Calculated properties

MnFeSe2I (P2) by r²SCAN+rVV10 → cell volume 520.2 Å³, number of formula units Z 4
ordered MgS₀.₅Se₀.₅ (Cm) by DFT (LDA) → cell volume (16 atoms) 385.8 Å³, volume per atom 24.11 Å³
Mn3Pd4Zn (I4/mmm) by DFT-r2SCAN → cell volume 232.8 Å³, number of formula units Z 2, volume per atom 14.55 Å³
Zn3In2Te6 (P3m1) by SevenNet-l3i5+D3(BJ) (machine-learned potential) → cell volume (11 atoms) 338.7 Å³, volume per atom 30.79 Å³
CaCu₁₁ (I4₁/amd) by DFT-r2SCAN → cell volume 635.5 Å³, number of formula units Z 4
La₄SbP₂Te (P2/m) by r²SCAN+SOC → cell volume 248.8 Å³, number of atoms in the cell 8, volume per atom 31.09 Å³
ordered Zn₀.₅Cd₀.₅Cu₂O₃ (Pmm2) by rMS-RPBEl → cell volume 138.2 Å³, number of atoms in the cell 12, volume per atom 11.52 Å³
Ba₃ZrTi₂O₉ (P4mm) by DFT-PBEsol → cell volume (15 atoms) 199.4 Å³
MnNiPdO₆ (P312) by optB86b-vdW+U → cell volume (9 atoms) 96.22 Å³
CoPd₂Ni (P2/m) by EAM (force field) → cell volume 52.81 Å³, number of atoms in the cell 4
KCdSbBrCl₅ (P1) by optB88-vdW (remark: doubtful: it relaxed to a cell whose proportions differ from the given one's by over 8%) → cell volume (9 atoms) 276.9 Å³
Cu₂ZnSiS₂Te₂ (Fmm2) by DFT-PBEsol → cell volume 690.5 Å³, number of formula units Z 4
(NH₄)₂(Br₃)Br (P222₁) by r²SCAN+rVV10 → cell volume 415.8 Å³, number of atoms in the cell 28, volume per atom 14.85 Å³
Sn₂ZrS₄Te₂ (P3̄m1) by DFT (LDA) → cell volume (9 atoms) 215.0 Å³
Ti₄CSb₂ (I4/mmm) by DFT-PBEsol → cell volume (Z = 2) 235.6 Å³
Cs2TaOBr5 (I4mm) by DFT-r2SCAN → cell volume 628.3 Å³, number of atoms in the cell 18